intermetallic PtAu [R3̄m, #166]
functional: PET-OMAD-S (machine-learned potential)
conventional cell volume (hexagonal axes): 95.48 Å³
number of formula units Z: 3
volume per atom: 15.91 Å³

calcium titanium oxide (CaTi₃O₇) [C2/c, #15]
functional: r2SCANh
conventional cell volume: 966.2 Å³
number of atoms in the cell: 88

TaSn2S2Se4 [Cm]
functional: DFT-LDA
conventional cell volume (18 atoms): 428.8 Å³

Pd8Ag [I4/mmm]
functional: GFN1-xTB (tight binding)
conventional cell volume (Z = 2): 291.9 Å³